Computed values

Ru₃Si₅Tb₂ (Ibam, orthorhombic) | DFT-r2SCAN | reflectance (450 nm) 43 % | reflectance (550 nm) 43 % | reflectance (633 nm) 44 % | reflectance (650 nm) 45 %
GaRh₄Sn₂Y (R3̄m, rhombohedral) | DFT-r2SCAN | reflectance (450 nm) 47 % | reflectance (550 nm) 45 % | reflectance (633 nm) 48 % | reflectance (650 nm) 50 %
La₄Ni (I4/m, tetragonal) | DFT-r2SCAN | reflectance (450 nm) 62 % | reflectance (550 nm) 64 % | reflectance (633 nm) 63 % | reflectance (650 nm) 64 %
SrAuAl (P-6m2) | DFT-r2SCAN | reflectance (450 nm) 61 % | reflectance (550 nm) 60 % | reflectance (633 nm) 68 % | reflectance (650 nm) 69 %
SnTaV₂ (P4/mmm, tetragonal) | DFT-r2SCAN | reflectance (450 nm) 52 % | reflectance (550 nm) 56 % | reflectance (633 nm) 58 % | reflectance (650 nm) 58 %
NV₃Zn (Cmcm, orthorhombic) | DFT-r2SCAN | reflectance (450 nm) 56 % | reflectance (550 nm) 55 % | reflectance (633 nm) 57 % | reflectance (650 nm) 57 %
InNi₆Zn₅ (Immm, orthorhombic) | DFT-r2SCAN | reflectance (450 nm) 39 % | reflectance (550 nm) 54 % | reflectance (633 nm) 63 % | reflectance (650 nm) 64 %
SrPdCu2Ga (Imm2) | DFT-r2SCAN | reflectance (450 nm) 54 % | reflectance (550 nm) 61 % | reflectance (633 nm) 68 % | reflectance (650 nm) 68 %
AgAu₃In₄Sr₂ (P4̄m2, tetragonal) | DFT-r2SCAN | reflectance (450 nm) 59 % | reflectance (550 nm) 71 % | reflectance (633 nm) 72 % | reflectance (650 nm) 70 %
Bi₃Te₄ (Cmmm, orthorhombic) | r2SCAN+rVV10 | reflectance (450 nm) 64 % | reflectance (550 nm) 67 % | reflectance (633 nm) 67 % | reflectance (650 nm) 66 %
Si₄Ta₃Zr₂ (P2₁/c, monoclinic) | DFT-r2SCAN | reflectance (450 nm) 46 % | reflectance (550 nm) 50 % | reflectance (633 nm) 53 % | reflectance (650 nm) 53 %
B₂GaNi₇ (I4/mmm, tetragonal) | DFT-r2SCAN | reflectance (450 nm) 56 % | reflectance (550 nm) 59 % | reflectance (633 nm) 60 % | reflectance (650 nm) 62 %
CuTc₄Ti₅ (P4/mmm, tetragonal) | DFT-r2SCAN | reflectance (450 nm) 56 % | reflectance (550 nm) 55 % | reflectance (633 nm) 54 % | reflectance (650 nm) 54 %
AgAu₆Zn₆ (P6/mmm, hexagonal) | DFT-r2SCAN | reflectance (450 nm) 67 % | reflectance (550 nm) 74 % | reflectance (633 nm) 77 % | reflectance (650 nm) 77 %
Hf2TaFe (P4/mmm) | DFT-r2SCAN | reflectance (450 nm) 47 % | reflectance (550 nm) 54 % | reflectance (633 nm) 58 % | reflectance (650 nm) 59 %
Ni4Rh4Ga (I4/mmm) | DFT-r2SCAN | reflectance (450 nm) 64 % | reflectance (550 nm) 69 % | reflectance (633 nm) 73 % | reflectance (650 nm) 74 %
AuInMg₆ (P6̄m2, hexagonal) | DFT-r2SCAN | reflectance (450 nm) 79 % | reflectance (550 nm) 77 % | reflectance (633 nm) 78 % | reflectance (650 nm) 79 %
CaSn₂Y₂ (P4/mbm, tetragonal) | DFT-r2SCAN | reflectance (450 nm) 47 % | reflectance (550 nm) 49 % | reflectance (633 nm) 46 % | reflectance (650 nm) 46 %
AgLaRh (Cmcm, orthorhombic) | DFT-r2SCAN | reflectance (450 nm) 48 % | reflectance (550 nm) 48 % | reflectance (633 nm) 54 % | reflectance (650 nm) 55 %
BaIn₂IrZn (P4/mmm, tetragonal) | DFT-r2SCAN | reflectance (450 nm) 50 % | reflectance (550 nm) 45 % | reflectance (633 nm) 46 % | reflectance (650 nm) 45 %
CuNiScTi (F4̄3m, cubic) | DFT-r2SCAN | reflectance (450 nm) 41 % | reflectance (550 nm) 33 % | reflectance (633 nm) 49 % | reflectance (650 nm) 50 %
Fe₃RuV₄ (P4/mmm, tetragonal) | DFT-r2SCAN | reflectance (450 nm) 54 % | reflectance (550 nm) 52 % | reflectance (633 nm) 51 % | reflectance (650 nm) 51 %
Ba2PtO4 (I4/mmm) | DFT-r2SCAN | reflectance (450 nm) 10 % | reflectance (550 nm) 32 % | reflectance (633 nm) 24 % | reflectance (650 nm) 23 %
CdNiZr (Cmcm, orthorhombic) | DFT-r2SCAN | reflectance (450 nm) 53 % | reflectance (550 nm) 58 % | reflectance (633 nm) 60 % | reflectance (650 nm) 59 %
Ga₂P₂Ti₅ (Cmce, orthorhombic) | DFT-r2SCAN | reflectance (450 nm) 48 % | reflectance (550 nm) 50 % | reflectance (633 nm) 52 % | reflectance (650 nm) 52 %
La₂Si₂Sr (P4/mbm, tetragonal) | DFT-r2SCAN | reflectance (450 nm) 48 % | reflectance (550 nm) 46 % | reflectance (633 nm) 52 % | reflectance (650 nm) 52 %
Cr₅N₆ (P6₃/mcm, hexagonal) | DFT-r2SCAN | reflectance (450 nm) 47 % | reflectance (550 nm) 49 % | reflectance (633 nm) 49 % | reflectance (650 nm) 49 %
Mg6ZnSb (Amm2) | DFT-r2SCAN | reflectance (450 nm) 81 % | reflectance (550 nm) 80 % | reflectance (633 nm) 77 % | reflectance (650 nm) 76 %
PdScSe₃Sr (Cmcm, orthorhombic) | DFT-r2SCAN | reflectance (450 nm) 28 % | reflectance (550 nm) 35 % | reflectance (633 nm) 29 % | reflectance (650 nm) 28 %
PtY₂Zn₁₆ (R3m, rhombohedral) | DFT-r2SCAN | reflectance (450 nm) 58 % | reflectance (550 nm) 55 % | reflectance (633 nm) 57 % | reflectance (650 nm) 59 %